Computed values

crystal & symmetry & system & observed & method & remark & result \\
\hline
Sn3GeS4 & Pm & at 300 K & - & r²SCAN+rVV10 & - & median speed of heat-carrying phonons along the lowest-κ direction 1.5 km s⁻¹; median τ_ph (heat carriers, lowest-κ direction) 20 ps \\
LiNa5Cl6 & C2/m, #12 & - & - & r2SCAN meta-GGA & - & energy offset between the first and second valence bands 0.00 eV \\
InHg2CuS4 & Pmn21, #31 & - & - & r²SCAN+rVV10 & - & volume per atom 23 Å3/atom \\
Te2O3F2 & P-1, #2 & tellurium-site vacancy (V_{Te}), lattice site 2i, frac. coords [0.12, 0.4, 0.22] & - & r²SCAN+rVV10 with HSE06 band edges & - & ZPL energy for electron capture by the 0 charge state 2.50 eV; reorganisation energy λ for electron capture by a centre of charge 0 1.82 eV; average phonon energy for electron capture in charge state 0 73 meV; classical NMP barrier (e⁻ capture, initial charge state 0) 0.06 eV \\
Ag3CuAl2 & - & (110) film, about 9 Å thick (on the ordered crystal's own axes), with Pt for the outermost Ag & - & r2SCAN meta-GGA & doubtful & WF 4.6 eV \\
Sn5Au4Ca & Immm, #71 & - & - & r2SCAN meta-GGA & - & plasma energy 4.30 eV; root-mean-square Fermi velocity 6.90 ×10⁵ m/s; product of resistivity and mean free path 19.7 ×10⁻¹⁶ Ω m²; min. plasma freq. 3.35 eV; maximum plasma frequency 5.28 eV; figure of merit ρλ along the optimal transport axis 14.2 ×10⁻¹⁶ Ω m² \\
TaScB4 & P6/mmm, #191 & at the lattice parameters of ScVB4 & - & WC & - & N(E) within ~0.2 eV of E_F 0.142 states/eV per atom \\
CrIrF6 & R-3 & - & - & r²SCAN+U & - & 3d orbital population per Cr atom (occupied states) 3.9; occupied Cr 3d band centre relative to the VBM -3.36 eV; 5d orbital population per Ir atom (occupied states) 6.9; occupied Ir 5d band centre relative to the VBM -1.90 eV; 2p orbital population per F atom (occupied states) 5.6; occupied F 2p band centre relative to the VBM -5.42 eV \\
Pr2Ce3LaN6 & C2/m, #12 & - & - & r2SCAN meta-GGA & - & M_tot (excl. Pr 4f) 0.00 μB per formula unit \\
ScCuSrS3 & Cmcm, #63 & temperature: 300 K & - & r2SCAN meta-GGA & - & median free path of the heat carriers 15 nm; v_median of heat-carrying phonons 2.8 km s⁻¹; median lifetime of the phonons responsible for heat conduction 6.0 ps \\
SnSe (tin(II) selenide) & I4mm, #107 & - & SnSe (Pnma): refractive index = 3.595 (extrapolated to infinite wavelength); SnSe (orthorhombic distorted rock salt, Pnma): refractive index = 3.9 (300 K) & r²SCAN+rVV10 shifted to the HSE06 gap & - & n(E ⊥ c) at 589 nm 5.24; refractive index n_c at 589 nm 5.19 \\
HfTiO4 & P2/c & interstitial O & - & r²SCAN with HSE06 band edges & further charges may be stable & zero-phonon line for hole capture in charge state -1 2.58 eV; E_rel (h⁺ capture at q = -1) 2.14 eV \\
Pd3CdRb2F12 & C2/m, #12 & - & - & r2SCAN meta-GGA & - & heat of formation -2.0 eV/atom \\
Al2InSb3 & Cc, #9 & antimony on the indium site (Sb_{In}) & - & r²SCAN+rVV10 with HSE06 band edges & further charges may be stable & emission FWHM at room temperature for electron capture in charge state +1 0.19 eV \\
ordered W0.5Mo0.5S2 & Cmm2, #35 & - & - & r2SCAN meta-GGA & - & powder SHG coefficient 9.31 pm/V; d_max for E(2ω) ∥ E(ω) 15.1 pm/V; Miller's delta 0.009 pm/V \\
Ni2CuY6Mg3 & Cmmm, #65 & - & - & DFT (PBEsol) & - & volume per atom 23 Å3/atom \\
NaSbO3/SrTiO3 heterojunction grown on CaTiO3(001) & - & - & - & a dielectric-dependent hybrid + spin-orbit coupling & - & VBO (NaSbO3 relative to SrTiO3) -1.20 eV; theoretical band gap of NaSbO3 3.93 eV; theoretical band gap of SrTiO3 3.65 eV \\
CmS2 & P21/c, #14 & - & - & r2SCAN meta-GGA & - & electron effective mass m* 0.47 m_e \\
P-3m1 Sb2Te(0001) on P-3m1 Hf2N2S(0001) & - & - & - & r²SCAN+rVV10 & - & minimum atom–atom distance between film and substrate 3.08 Å; interface dipole barrier -0.44 eV \\
VKF4 & Pna21, #33 & - & - & r²SCAN+U & - & ΔE_hull 0.0 meV per atom; crystal density 3.05 g/cm³ \\
LaPd5Ga2 & Immm & - & - & r2SCAN meta-GGA & - & spectral width of the indefinite-permittivity range 0.00 eV; interband ε_2 averaged over 800–2500 nm 31 \\
Al2NiNb6 & P-62m, #189 & - & - & r2SCAN meta-GGA & - & interband ε_2 averaged over 800–2500 nm 44 \\
Sn5In2 & R-3m, #166 & - & - & r2SCAN meta-GGA & - & heat of formation 0.2 eV/atom \\
MgNi4O8 & R-3m & at 600 K & - & r²SCAN+U & - & κ_L,a 17 W/m-K; lattice thermal conductivity along the b axis 17 W/m-K; κ_L along c 6.6 W/m-K \\